Task: estimate the r2SCAN+rVV10 result for monoclinic Ca2BN (space group C2/m).
Answer: energy above hull 18 meV/atom, cohesive energy 4.73 eV/atom, states at Fermi level 0.29 per eV per atom, unenhanced Sommerfeld coefficient 2.72 mJ/(mol K²) and density 2.23 g/cm³

Q: What does PBEsol+DMFT give for hexagonal Ti2Ta (space group P6/mmm)?
A: The electronic heat capacity coefficient γ is 11.106 mJ/(mol K²).

Task: estimate the DFT (r2SCAN) result for tetragonal Ir5Sn7 (space group I4mm).
Answer: isochoric heat capacity (50 K) 118 J/(mol K), isochoric heat capacity (100 K) 222 J/(mol K), isochoric heat capacity (200 K) 276 J/(mol K), isochoric heat capacity (298 K) 288 J/(mol K), isochoric heat capacity (600 K) 296 J/(mol K) and isochoric heat capacity (1000 K) 299 J/(mol K)

Q: What does DFT (r2SCAN) give for cubic BaZn3As3 (space group Pm-3n)?
A: The energy above hull is 58 meV/atom, the cohesive energy is 2.76 eV/atom, the states at Fermi level is 0.14 per eV per atom, the unenhanced Sommerfeld coefficient is 2.31 mJ/(mol K²) and the density is 5.56 g/cm³.

Q: What does DFT (r2SCAN) give for Sc3RhInAl2Ge2 (space group Amm2)?
A: The energy above hull is 24 meV/atom, the cohesive energy is 4.72 eV/atom, the states at Fermi level is 0.33 per eV per atom, the unenhanced Sommerfeld coefficient is 6.93 mJ/(mol K²) and the density is 5.63 g/cm³.

Q: What does r2SCAN+rVV10 give for rhombohedral Rb3Sc3HfSe8 (space group R-3m)?
A: The vibrational entropy (50 K) is 78 J/(mol K), the vibrational entropy (100 K) is 222 J/(mol K), the vibrational entropy (200 K) is 436 J/(mol K), the vibrational entropy (298 K) is 578 J/(mol K), the vibrational entropy (600 K) is 832 J/(mol K) and the vibrational entropy (1000 K) is 1023 J/(mol K).

Q: What does DFT (r2SCAN) give for orthorhombic YPt4Ga (space group Cmcm)?
A: The energy above hull is 64 meV/atom, the cohesive energy is 5.84 eV/atom, the states at Fermi level is 0.39 per eV per atom, the unenhanced Sommerfeld coefficient is 5.52 mJ/(mol K²), the density is 15.12 g/cm³ and the formation energy with spin-orbit coupling is -0.859 eV/atom.

Task: estimate the DFT (r2SCAN) result for rhombohedral Y2Sc3 (space group R-3m).
Answer: energy above hull 97 meV/atom, cohesive energy 3.97 eV/atom, states at Fermi level 1.05 per eV per atom, unenhanced Sommerfeld coefficient 12.40 mJ/(mol K²) and density 3.62 g/cm³

Q: What does DFT (r2SCAN) give for cubic Ba4Cu3O6Se (space group Im-3m)?
A: The energy above hull is 9 meV/atom, the cohesive energy is 4.75 eV/atom, the states at Fermi level is 0.16 per eV per atom, the unenhanced Sommerfeld coefficient is 5.2 mJ/(mol K²) and the density is 6.29 g/cm³.

Q: What does DFT (r2SCAN) give for tetragonal Ti12RhAl3 (space group P4/mmm)?
A: The energy above hull is 82 meV/atom, the cohesive energy is 4.79 eV/atom, the states at Fermi level is 1.08 per eV per atom, the unenhanced Sommerfeld coefficient is 40.6 mJ/(mol K²) and the density is 4.80 g/cm³.

Task: estimate the DFT (r2SCAN) result for delta′-NbN (space group P63/mmc).
Answer: lowest optical phonon at the zone centre (negative if imaginary) 174.6 cm⁻¹, mean linear thermal expansion coefficient at 300 K 4.783 10⁻⁶/K, thermal expansion coefficient across the c axis at 300 K 5.986 10⁻⁶/K, thermal expansion coefficient along the c axis at 300 K 2.376 10⁻⁶/K, mean Grüneisen parameter at 300 K 1.658 and heat capacity at constant pressure at 300 K 37.38 J/(mol K)
When NbN (fcc, Fm-3m) is measured, the linear thermal expansion coefficient is 10.1 10⁻⁶/K. When NbN (phase not stated) is measured, the linear thermal expansion coefficient is 10.1 10⁻⁶/K (293 to 543 K) and the heat capacity is 43.35 J/(mol K) (298 K).

Q: What does PBEsol+DMFT give for FeAl (space group Pm-3m) (+2% uniaxial strain along [110], other dimensions held)?
A: The electronic heat capacity coefficient γ is 12.038 mJ/(mol K²).

Q: What does DFT (r2SCAN) give for tetragonal MgMnCu4Ga2 (space group P4/mmm)?
A: The energy above hull is 56 meV/atom, the cohesive energy is 3.41 eV/atom, the states at Fermi level is 0.25 per eV per atom, the unenhanced Sommerfeld coefficient is 4.64 mJ/(mol K²) and the density is 7.34 g/cm³.

Q: What does DFT (r2SCAN) give for monoclinic Ni6ZnAl3 (space group P21/m)?
A: The energy above hull is 36 meV/atom, the cohesive energy is 4.48 eV/atom, the states at Fermi level is 0.45 per eV per atom, the unenhanced Sommerfeld coefficient is 10.7 mJ/(mol K²) and the density is 7.25 g/cm³.

Task: estimate the DFT (r2SCAN) result for Ni8Si2B (space group C2/m).
Answer: energy above hull 65 meV/atom, cohesive energy 5.13 eV/atom, states at Fermi level 0.59 per eV per atom, unenhanced Sommerfeld coefficient 15.2 mJ/(mol K²) and density 7.91 g/cm³

Q: What does r2SCAN+U give for rhombohedral Mn2Sn(PO4)3 (space group R-3c)?
A: The energy above hull is 112 meV/atom, the states at Fermi level is 0.16 per eV per atom, the unenhanced Sommerfeld coefficient is 6.7 mJ/(mol K²), the density is 3.81 g/cm³ and the formation energy with spin-orbit coupling is -2.232 eV/atom.

Q: What does DFT (r2SCAN) give for orthorhombic Ti4ZnGa3 (space group Fmmm)?
A: The energy above hull is 12 meV/atom, the cohesive energy is 4.06 eV/atom, the states at Fermi level is 0.67 per eV per atom, the unenhanced Sommerfeld coefficient is 12.72 mJ/(mol K²) and the density is 6.30 g/cm³.

Task: estimate the PBEsol+DMFT result for hexagonal TaTiGe (space group P-62m).
Answer: electronic heat capacity coefficient γ 4.407 mJ/(mol K²)

Task: estimate the r2SCAN+rVV10 result for rhombohedral LaMg8Sb6 (space group R-3).
Answer: energy above hull 21 meV/atom, cohesive energy 2.96 eV/atom, states at Fermi level 0.18 per eV per atom, unenhanced Sommerfeld coefficient 6.6 mJ/(mol K²), density 4.32 g/cm³ and formation energy with spin-orbit coupling -0.592 eV/atom

Task: estimate the DFT (r2SCAN) result for cubic TiIrCuAl (space group F-43m).
Answer: energy above hull 8 meV/atom, cohesive energy 5.54 eV/atom, states at Fermi level 0.84 per eV per atom, unenhanced Sommerfeld coefficient 7.88 mJ/(mol K²), density 9.86 g/cm³ and formation energy with spin-orbit coupling -0.715 eV/atom

Q: What does DFT (r2SCAN) give for TiCuGa (space group P-6m2)?
A: The energy above hull is 8 meV/atom, the cohesive energy is 4.18 eV/atom, the states at Fermi level is 0.62 per eV per atom, the unenhanced Sommerfeld coefficient is 4.41 mJ/(mol K²) and the density is 6.98 g/cm³.

Task: estimate the PBEsol+DMFT result for a (11-20) slab of rhombohedral Ti2V2C3N (space group R-3m) (4.4-Å-thick slab).
Answer: electronic heat capacity coefficient γ 14.568 mJ/(mol K²)

Task: estimate the DFT (r2SCAN) result for trigonal Ti2Ni3CuAl2 (space group P3m1).
Answer: energy above hull 61 meV/atom, cohesive energy 4.81 eV/atom, states at Fermi level 0.37 per eV per atom, unenhanced Sommerfeld coefficient 6.96 mJ/(mol K²) and density 6.10 g/cm³

Task: estimate the DFT (r2SCAN) result for hexagonal La3Cu2In3 (space group P-62m).
Answer: energy above hull 78 meV/atom, cohesive energy 3.78 eV/atom, states at Fermi level 0.58 per eV per atom, unenhanced Sommerfeld coefficient 10.88 mJ/(mol K²) and density 7.03 g/cm³